wurtzite AlN (P63mc), Ca on Al's site next to Zr on Al's site by DFT-r2SCAN → pair binding energy ($\mathrm{Ca_{Al}}^{•}$ + $\mathrm{Zr_{Al}}^{•}$ -> ($\mathrm{Ca_{Al}}$–$\mathrm{Zr_{Al}}$)$^{••}$, energy cost of separating the pair) -0.13 eV, pair binding energy ($\mathrm{Ca_{Al}}^{×}$ + $\mathrm{Zr_{Al}}^{•}$ -> ($\mathrm{Ca_{Al}}$–$\mathrm{Zr_{Al}}$)$^{•}$, energy cost of separating the pair) 0.23 eV, pair binding energy ($\mathrm{Ca_{Al}}$′ + $\mathrm{Zr_{Al}}^{•}$ -> ($\mathrm{Ca_{Al}}$–$\mathrm{Zr_{Al}}$)$^{×}$, energy cost of separating the pair) 0.61 eV, pair binding energy ($\mathrm{Ca_{Al}}$′ + $\mathrm{Zr_{Al}}^{×}$ -> ($\mathrm{Ca_{Al}}$–$\mathrm{Zr_{Al}}$)′, energy cost of separating the pair) 0.15 eV
corundum (alumina), interstitial oxygen complexed with substitutional gallium on the aluminum site by PBE0 → pair binding energy ($\mathrm{Ga_{Al}}^{×}$ + $\mathrm{O_{i}}^{•}$ -> ($\mathrm{Ga_{Al}}$–$\mathrm{O_{i}}$)$^{•}$, energy cost of separating the pair) 0.15 eV, pair binding energy ($\mathrm{Ga_{Al}}^{×}$ + $\mathrm{O_{i}}^{×}$ -> ($\mathrm{Ga_{Al}}$–$\mathrm{O_{i}}$)$^{×}$, energy cost of separating the pair) 0.03 eV, pair binding energy ($\mathrm{Ga_{Al}}^{×}$ + $\mathrm{O_{i}}$′′ -> ($\mathrm{Ga_{Al}}$–$\mathrm{O_{i}}$)′′, energy cost of separating the pair) 0.22 eV
ordered Hf$_{0.5}$Zr$_{0.5}$O$_2$ (#7), substitutional tantalum on the hafnium site complexed with substitutional aluminum on the zirconium site, modeled as an ordered alloy by DFT-HSE06 → pair binding energy (Fermi energy at mid-gap, energy cost of separating the pair) 0.34 eV, pair binding energy (neutral pair from neutral constituents, energy cost of separating the pair) 3.96 eV
HfSiO4 (I41/amd), P on Si's site next to a vacancy of Hf by DFT-HSE06 (remark: P_Si–v_Hf can rearrange into a lower defect; v_Hf(-4) may not be converged) → pair binding energy (Fermi energy at mid-gap, energy cost of separating the pair) 1.72 eV
zinc-blende boron nitride, substitutional sulfur on the nitrogen site complexed with substitutional oxygen on the nitrogen site by PBE0 → pair binding energy ($\mathrm{O_{N}}^{•}$ + $\mathrm{S_{N}}^{•}$ -> ($\mathrm{O_{N}}$–$\mathrm{S_{N}}$)$^{••}$, energy cost of separating the pair) -0.77 eV, pair binding energy ($\mathrm{O_{N}}$′ + $\mathrm{S_{N}}^{•}$ -> ($\mathrm{O_{N}}$–$\mathrm{S_{N}}$)$^{×}$, energy cost of separating the pair) 1.41 eV
zinc-blende CdTe (F-43m), Ga on Cd's site next to Ga on Cd's site by DFT-HSE06 → pair binding energy ($\mathrm{Ga_{Cd}}^{•}$ + $\mathrm{Ga_{Cd}}^{•}$ -> ($\mathrm{Ga_{Cd}}$–$\mathrm{Ga_{Cd}}$)$^{••}$, energy cost of separating the pair) -0.33 eV, pair binding energy ($\mathrm{Ga_{Cd}}^{•}$ + $\mathrm{Ga_{Cd}}^{•}$ + 2 e⁻ -> ($\mathrm{Ga_{Cd}}$–$\mathrm{Ga_{Cd}}$)$^{×}$, energy cost of separating the pair) 0.03 eV
cubic gallium phosphide, substitutional zinc on the gallium site complexed with substitutional oxygen on the phosphorus site by DFT-HSE06 → pair binding energy ($\mathrm{O_{P}}^{•}$ + $\mathrm{Zn_{Ga}}$′ -> ($\mathrm{O_{P}}$–$\mathrm{Zn_{Ga}}$)$^{×}$, energy cost of separating the pair) 0.91 eV, pair binding energy ($\mathrm{O_{P}}$′ + $\mathrm{Zn_{Ga}}$′ -> ($\mathrm{O_{P}}$–$\mathrm{Zn_{Ga}}$)′′, energy cost of separating the pair) -0.16 eV
β-Ga2O3 (C2/m), Ca on Ga's site next to N on O's site by DFT-HSE06 (remark: Ca_Ga–N_O(+1) has rearranged away from the named sites; the host may rearrange around Ca_Ga–N_O(+1)) → pair binding energy ($\mathrm{Ca_{Ga}}$′ + $\mathrm{N_{O}}^{••}$ -> ($\mathrm{Ca_{Ga}}$–$\mathrm{N_{O}}$)$^{•}$, energy cost of separating the pair) 1.14 eV
A-type lanthanum oxide, vacancy on the lanthanum sublattice complexed with substitutional hafnium on the lanthanum site by DFT-HSE06 (remark: a level of Hf_La(0) may be missing) → pair binding energy ($\mathrm{Hf_{La}}^{×}$ + $\mathrm{V_{La}}$′′′ -> ($\mathrm{Hf_{La}}$–$\mathrm{V_{La}}$)′′′, energy cost of separating the pair) 0.48 eV
monoclinic hafnium oxide, substitutional silicon on the hafnium site complexed with substitutional sulfur on the oxygen site by DFT-HSE06 (remark: the host may rearrange around S_O–Si_Hf(+8); S_O–Si_Hf(+8) may not be converged; S_O(+8) may not be converged; a level of S_O–Si_Hf may be missing) → pair binding energy (Fermi level at the host's own trapped hole's level, energy cost of separating the pair) 2.82 eV
diamond cubic silicon, copper interstitial complexed with a substitutional zinc impurity by DFT-r2SCAN → pair binding energy ($\mathrm{Zn_{Si}}^{×}$ + $\mathrm{Cu_{i}}^{•}$ -> ($\mathrm{Zn_{Si}}$–$\mathrm{Cu_{i}}$)$^{•}$, energy cost of separating the pair) 0.79 eV, pair binding energy ($\mathrm{Zn_{Si}}$′ + $\mathrm{Cu_{i}}^{•}$ -> ($\mathrm{Zn_{Si}}$–$\mathrm{Cu_{i}}$)$^{×}$, energy cost of separating the pair) 1.01 eV, pair binding energy ($\mathrm{Zn_{Si}}$′′ + $\mathrm{Cu_{i}}^{•}$ -> ($\mathrm{Zn_{Si}}$–$\mathrm{Cu_{i}}$)′, energy cost of separating the pair) 1.24 eV
diamond (carbon), interstitial carbon complexed with a substitutional magnesium impurity by DFT-HSE06 → pair binding energy ($\mathrm{Mg_{C}}$′ + $\mathrm{C_{i}}^{×}$ -> ($\mathrm{Mg_{C}}$–$\mathrm{C_{i}}$)′, energy cost of separating the pair) 4.24 eV, pair binding energy ($\mathrm{Mg_{C}}$′′ + $\mathrm{C_{i}}^{×}$ -> ($\mathrm{Mg_{C}}$–$\mathrm{C_{i}}$)′′, energy cost of separating the pair) 2.69 eV
alpha-quartz SiO2 (P3221), As on Si's site next to As on Si's site by DFT-r2SCAN (remark: the host may rearrange around As_Si–As_Si(-2)) → pair binding energy ($\mathrm{As_{Si}}$′ + $\mathrm{As_{Si}}$′ -> ($\mathrm{As_{Si}}$–$\mathrm{As_{Si}}$)′′, energy cost of separating the pair) 0.50 eV
sinoite (disilicon dinitride oxide), hydrogen interstitial complexed with the hydrogen interstitial by DFT-r2SCAN (remark: the host may rearrange around H_i–H_i(-2)) → pair binding energy ($\mathrm{H_{i}}$′ + $\mathrm{H_{i}}$′ -> ($\mathrm{H_{i}}$–$\mathrm{H_{i}}$)′′, energy cost of separating the pair) -0.13 eV
zinc-blende Si$_{0.5}$Ge$_{0.5}$ (#216), fluorine interstitial complexed with a vacancy on the germanium sublattice, modeled as an ordered alloy by DFT-r2SCAN (remark: v_Ge–F_i can rearrange into a lower defect; v_Ge(0) can rearrange into a lower defect; F_i can rearrange into a lower defect) → pair binding energy ($\mathrm{V_{Ge}}^{×}$ + $\mathrm{F_{i}}$′ -> ($\mathrm{V_{Ge}}$–$\mathrm{F_{i}}$)′, energy cost of separating the pair) 2.64 eV
wurtzite beryllium oxide (#186), vacancy on the oxygen sublattice complexed with substitutional lithium on the beryllium site by PBE0 → pair binding energy ($\mathrm{Li_{Be}}$′ + $\mathrm{V_{O}}^{••}$ -> ($\mathrm{Li_{Be}}$–$\mathrm{V_{O}}$)$^{•}$, energy cost of separating the pair) 1.75 eV, pair binding energy ($\mathrm{Li_{Be}}$′ + $\mathrm{V_{O}}^{•}$ -> ($\mathrm{Li_{Be}}$–$\mathrm{V_{O}}$)$^{×}$, energy cost of separating the pair) 1.18 eV, pair binding energy ($\mathrm{Li_{Be}}$′ + $\mathrm{V_{O}}^{×}$ -> ($\mathrm{Li_{Be}}$–$\mathrm{V_{O}}$)′, energy cost of separating the pair) 0.29 eV
wurtzite gallium nitride (#186), substitutional scandium on the gallium site complexed with substitutional arsenic on the nitrogen site by DFT-r2SCAN → pair binding energy ($\mathrm{As_{N}}^{•}$ + $\mathrm{Sc_{Ga}}^{×}$ -> ($\mathrm{As_{N}}$–$\mathrm{Sc_{Ga}}$)$^{•}$, energy cost of separating the pair) -0.08 eV, pair binding energy ($\mathrm{As_{N}}^{×}$ + $\mathrm{Sc_{Ga}}^{×}$ -> ($\mathrm{As_{N}}$–$\mathrm{Sc_{Ga}}$)$^{×}$, energy cost of separating the pair) -0.14 eV
zinc-blende silicon carbide, vacancy on the silicon sublattice complexed with substitutional nitrogen on the carbon site by DFT-r2SCAN (remark: v_Si can rearrange into a lower defect) → pair binding energy ($\mathrm{N_{C}}^{•}$ + $\mathrm{V_{Si}}^{×}$ -> ($\mathrm{N_{C}}$–$\mathrm{V_{Si}}$)$^{•}$, energy cost of separating the pair) 0.60 eV, pair binding energy ($\mathrm{N_{C}}^{•}$ + $\mathrm{V_{Si}}$′ -> ($\mathrm{N_{C}}$–$\mathrm{V_{Si}}$)$^{×}$, energy cost of separating the pair) 1.67 eV
ZB gallium arsenide, substitutional zinc on the gallium site complexed with substitutional indium on the gallium site by DFT-HSE06 → pair binding energy ($\mathrm{In_{Ga}}^{×}$ + $\mathrm{Zn_{Ga}}$′ -> ($\mathrm{In_{Ga}}$–$\mathrm{Zn_{Ga}}$)′, energy cost of separating the pair) 0.00 eV
zinc-blende GaSb (F-43m), Te on Sb's site next to Te on Sb's site by DFT-r2SCAN → pair binding energy ($\mathrm{Te_{Sb}}^{•}$ + $\mathrm{Te_{Sb}}^{•}$ -> ($\mathrm{Te_{Sb}}$–$\mathrm{Te_{Sb}}$)$^{••}$, energy cost of separating the pair) -0.21 eV
wurtzite ZnO (P63mc), Mg on Zn's site next to interstitial Li by DFT-HSE06 → pair binding energy ($\mathrm{Mg_{Zn}}^{×}$ + $\mathrm{Li_{i}}^{•}$ -> ($\mathrm{Mg_{Zn}}$–$\mathrm{Li_{i}}$)$^{•}$, energy cost of separating the pair) 0.01 eV
InGaZnO$_4$ (IGZO) (#10), substitutional tin on the indium site complexed with substitutional tin on the indium site, modeled as an ordered alloy by DFT-HSE06 → pair binding energy ($\mathrm{Sn_{In}}^{•}$ + $\mathrm{Sn_{In}}^{•}$ -> ($\mathrm{Sn_{In}}$–$\mathrm{Sn_{In}}$)$^{••}$, energy cost of separating the pair) -0.44 eV
bixbyite indium oxide (#206), substitutional tin on the indium site complexed with substitutional carbon on the oxygen site by PBE0 (remark: C_O–Sn_In(+7) has rearranged away from the named sites; C_O–Sn_In(+7) may not be converged; C_O(+6) may not be converged) → pair binding energy ($\mathrm{C_{O}}^{••••••}$ + $\mathrm{Sn_{In}}^{•}$ -> ($\mathrm{C_{O}}$–$\mathrm{Sn_{In}}$)$^{•••••••}$, energy cost of separating the pair) -2.36 eV
cassiterite (tin dioxide), substitutional zinc on the tin site complexed with substitutional gallium on the tin site by DFT-r2SCAN (remark: the host may rearrange around Ga_Sn–Zn_Sn(0)) → pair binding energy ($\mathrm{Ga_{Sn}}^{×}$ + $\mathrm{Zn_{Sn}}^{×}$ -> ($\mathrm{Ga_{Sn}}$–$\mathrm{Zn_{Sn}}$)$^{×}$, energy cost of separating the pair) 0.50 eV
bixbyite yttrium oxide, hydrogen interstitial complexed with a vacancy on the yttrium sublattice by DFT-HSE06 (remark: the host may rearrange around v_Y–H_i(+2); the host may rearrange around v_Y(+2); a lower state of v_Y(+2) may be missing) → pair binding energy (Fermi level at the host's own trapped hole's level, energy cost of separating the pair) 0.40 eV
beta-silicon nitride (#176), oxygen interstitial complexed with a vacancy on the silicon sublattice by PBE0 (remark: v_Si–O_i(-2) can rearrange into a lower defect; v_Si–O_i can rearrange into a lower defect; v_Si can rearrange into a lower defect) → pair binding energy ($\mathrm{V_{Si}}$′′ + $\mathrm{O_{i}}^{×}$ -> ($\mathrm{V_{Si}}$–$\mathrm{O_{i}}$)′′, energy cost of separating the pair) 1.59 eV
diamond-cubic germanium, hydrogen interstitial complexed with a substitutional aluminum impurity by DFT-HSE06 → pair binding energy ($\mathrm{Al_{Ge}}$′ + $\mathrm{H_{i}}^{•}$ -> ($\mathrm{Al_{Ge}}$–$\mathrm{H_{i}}$)$^{×}$, energy cost of separating the pair) 0.68 eV
baddeleyite (zirconia), substitutional hafnium on the zirconium site complexed with substitutional hafnium on the zirconium site by DFT-HSE06 → pair binding energy (Fermi level at the host's own trapped hole's level, energy cost of separating the pair) 0.00 eV, pair binding energy (Fermi energy at mid-gap, energy cost of separating the pair) 0.00 eV, pair binding energy (Fermi energy at the conduction band edge, energy cost of separating the pair) 0.00 eV, pair binding energy (neutral pair from neutral constituents, energy cost of separating the pair) 0.00 eV
MgO (Fm-3m), F on O's site next to interstitial H by DFT-HSE06 → pair binding energy (Fermi energy at the valence band edge, energy cost of separating the pair) -0.38 eV, pair binding energy (Fermi energy at mid-gap, energy cost of separating the pair) -0.38 eV, pair binding energy (Fermi energy at the conduction band edge, energy cost of separating the pair) 1.90 eV, pair binding energy (neutral pair from neutral constituents, energy cost of separating the pair) 4.27 eV
ZrSiO$_4$ (zirconium silicate) (#141), substitutional nitrogen on the oxygen site complexed with substitutional lanthanum on the zirconium site by DFT-HSE06 → pair binding energy ($\mathrm{La_{Zr}}$′ + $\mathrm{N_{O}}^{••}$ -> ($\mathrm{La_{Zr}}$–$\mathrm{N_{O}}$)$^{•}$, energy cost of separating the pair) 0.75 eV, pair binding energy ($\mathrm{La_{Zr}}$′ + $\mathrm{N_{O}}^{•}$ -> ($\mathrm{La_{Zr}}$–$\mathrm{N_{O}}$)$^{×}$, energy cost of separating the pair) 0.40 eV, pair binding energy ($\mathrm{La_{Zr}}$′ + $\mathrm{N_{O}}^{×}$ -> ($\mathrm{La_{Zr}}$–$\mathrm{N_{O}}$)′, energy cost of separating the pair) -0.19 eV, pair binding energy ($\mathrm{La_{Zr}}$′ + $\mathrm{N_{O}}$′ -> ($\mathrm{La_{Zr}}$–$\mathrm{N_{O}}$)′′, energy cost of separating the pair) -0.62 eV
zinc-blende aluminum arsenide, substitutional silicon on the aluminum site complexed with substitutional oxygen on the arsenic site by DFT-HSE06 → pair binding energy ($\mathrm{O_{As}}^{•}$ + $\mathrm{Si_{Al}}^{•}$ -> ($\mathrm{O_{As}}$–$\mathrm{Si_{Al}}$)$^{••}$, energy cost of separating the pair) -0.73 eV, pair binding energy ($\mathrm{O_{As}}^{×}$ + $\mathrm{Si_{Al}}^{•}$ -> ($\mathrm{O_{As}}$–$\mathrm{Si_{Al}}$)$^{•}$, energy cost of separating the pair) 0.39 eV, pair binding energy ($\mathrm{O_{As}}$′ + $\mathrm{Si_{Al}}^{•}$ -> ($\mathrm{O_{As}}$–$\mathrm{Si_{Al}}$)$^{×}$, energy cost of separating the pair) 1.14 eV